Computed values

Crystal; Symmetry; Case; Functional; Remark; Result
CaY2Au3; P4/mmm; -; rSCAN; -; average volume per atom 23.3 Å³ per atom
Zn2Cr7SbSe2S6; P-31m; (0001) surface; r²SCAN; -; E_surf 0.73 J/m²
tetragonal Ti₅Te₄(110) on a bixbyite Gd₂O₃(110) substrate; -; -; r2SCAN+rVV10; -; "closest atomic contact across the interface 1.92 Å; potential step due to the interface dipole 2.12 eV"
tetragonal La₂Pt₃RhSn₄; No. 115; -; PBEsol; doubtful; average DOS within approximately ±0.2 eV of the Fermi level 0.646 states/eV per atom
hexagonal CuMg₃Si₂Y₃; No. 189; (101̄0) surface plane, slab thickness = 12.4 Å; r²SCAN; -; average DOS within approximately ±0.2 eV of the Fermi level 0.476 states/eV per atom
orthorhombic B₂Fe₃Ni; No. 42; -; r²SCAN; -; "modulus of the boron nuclear quadrupole coupling e²Qq/h 0.806 MHz; max. NQR freq. (B) 0.410 MHz"
C2/m ZnV2O6(10-1) on Pnma Ca3SiO(100); -; -; r2SCAN+rVV10; -; "work of separation 1.61 J/m²; closest atomic contact across the interface 2.24 Å"
tetragonal P₂ScTi; No. 123; -; r²SCAN; -; "(ρλ)_ab 13.56 10⁻¹⁶ Ω m²; c-axis resistivity scaling figure of merit (ρ0λ) 11.76 10⁻¹⁶ Ω m²"
triclinic BiO₆VZn₂; No. 2; electrons as charge carriers; r2SCAN + SOC; -; "absolute Seebeck coefficient S(T = 300 K) at doping level N = 1e+18 cm⁻³ -732 μV K⁻¹; absolute Seebeck coefficient S(T = 300 K) at doping level N = 1e+19 cm⁻³ -534 μV K⁻¹; absolute Seebeck coefficient S(T = 300 K) at doping level N = 1e+20 cm⁻³ -336 μV K⁻¹; absolute Seebeck coefficient S(T = 300 K) at doping level N = 1e+21 cm⁻³ -143 μV K⁻¹"
tetragonal AlCa₂; No. 139; -; r²SCAN; -; "spectral width of the hyperbolic regime 0.00 eV; ⟨ε2^inter⟩ (800–2500 nm) 27"
orthorhombic NbO₆Pb₂Sc; No. 38; -; PBEsol; without LO-TO splitting; highest-frequency Γ mode without LO–TO splitting 733 cm^-1
orthorhombic Ag₂S₃Si; No. 36; -; r²SCAN; signs depend on the cell's orientation; "piezoelectric stress coefficient e15 -0.23 C/m2; piezoelectric stress coefficient e24 -0.23 C/m2; piezoelectric stress coefficient e31 -0.21 C/m2; piezoelectric stress coefficient e32 -0.12 C/m2; piezoelectric stress coefficient e33 0.04 C/m2"